DFT results

compound, symmetry, case, functional, median mean free path (MFP) of heat-conducting phonons [nm], thermal-conductivity-weighted median phonon group velocity [km/s], median τph (heat carriers) [ps]
NiMnO2(OH), Cmc2_1, at T = 300 K, r2SCAN+U, 41, 3.6, 11
MgCoFe4O8, R3m, at 300 K, r2SCAN+U, 140, 3.9, 31
ZnIn2TeSe3, P1, at T = 300 K, r2SCAN+rVV10, 74, 1.8, 37
Ba2Pd(PO4)2, C2/m, at T = 600 K, r²SCAN, 16, 2.5, 5.6